Sr2ZnBiP (P21/m) by r²SCAN+SOC (remark: The undoped crystal's own electrons and holes change the coefficient by 10 μV/K or more up to 10¹⁸ per cm³ at 600 K and up to 10¹⁹ at 900 K, and the second set's often at heavier doping and lower temperature too. Those values hang on the gap, and on giving electrons and holes the same relaxation time. r2SCAN usually makes a gap too narrow) -> undoped thermopower at 300 K with ∇T along the direction of best electrical conduction 626 μV/K, undoped thermopower at 600 K with ∇T along the direction of best electrical conduction 322 μV/K, undoped thermopower at 900 K with ∇T along the direction of best electrical conduction 219 μV/K, intrinsic S at T = 300 K along the principal axis with the second-largest σ -68 μV/K, intrinsic S at T = 600 K along the principal axis with the second-largest σ -86 μV/K, intrinsic S at T = 900 K along the principal axis with the second-largest σ -78 μV/K
Pb6S5 (C2/m) by r²SCAN+SOC (remark: The undoped crystal's own electrons and holes change the coefficient by 10 μV/K or more up to 10²⁰ per cm³ at 300 K, up to 10²⁰ at 600 K and up to 10²¹ at 900 K, and the second set's often at heavier doping and lower temperature too. Those values, of which some even have their sign reversed, hang on the overlap, and on giving electrons and holes the same relaxation time. r2SCAN can close a real gap. HSE06 gives these bands no gap) -> intrinsic S at 300 K -15 μV/K, intrinsic S at 600 K -14 μV/K, intrinsic S at 900 K -9 μV/K